[r²SCAN+rVV10] InAlO2 (R-3m, rhombohedral) (remark: without scattering by electrons; metallic, and in good metals electrons carry most of the heat; the lattice part leaves out scattering by electrons, so may be too high): lattice thermal conductivity along a at 300 K by the Boltzmann equation in r2SCAN = 46.45 W/(m K), lattice thermal conductivity along b at 300 K by the Boltzmann equation in r2SCAN = 46.45 W/(m K), lattice thermal conductivity along c at 300 K by the Boltzmann equation in r2SCAN = 26.55 W/(m K), mean lattice thermal conductivity with one isotope of each element at 300 K by the Boltzmann equation in r2SCAN = 39.89 W/(m K), lattice thermal conductivity in its best direction at 300 K by the Boltzmann equation in r2SCAN = 46.45 W/(m K)
[r²SCAN+rVV10] trigonal GaPO4(0001) on top of hexagonal MoTe2(0001): shortest distance across = 2.78 Å
[HSE06 + spin-orbit coupling] Cu2GaAlTe4 (I-4, tetragonal): undoped Seebeck coefficient (900 K) = -99 μV/K
[GGA-PBEsol] InSb-IV (Cmcm, orthorhombic), -1.2% uniaxial strain parallel to [100]: lowest optical phonon at the zone centre (negative if imaginary) = 16.84 cm⁻¹